Computed values

1. cubic MgCoNiIn [F$\bar{4}$3m]: r²SCAN calculated band gap E$_{g}$ 0.00 eV
2. C16H18ClN3O [P-1]: r2SCAN+rVV10 calculated band gap E$_{g}$ 2.57 eV
3. tetragonal LaRh$_{2}$P$_{2}$ [I4/mmm]: HSEsol calculated band gap E$_{g}$ 0.00 eV
4. trigonal Nb$_{2}$Ir$_{3}$Ru$_{3}$ [P$\bar{3}$m1], 2:2 superlattice: HISS+SOC calculated band gap E$_{g}$ 0.00 eV